DFT results

Q: What does HSE give for Mn3TeO6 [R-3] (temperature: 300)?
A: The 4ph share of the total scattering rate of heat-carrying phonons at room temperature (HSE06 phonon BTE) is 10.3 % and the thermal-conductivity-weighted median phonon mean free path at room temperature from HSE06 BTE calculations is 24.2 nm.